Computed values

| formula | symmetry | method | cell volume V (18 atoms) [Å³] |
|---|---|---|---|
| Pt4Ni4Ga | I4/mmm | GGA-PBEsol | 230.7 |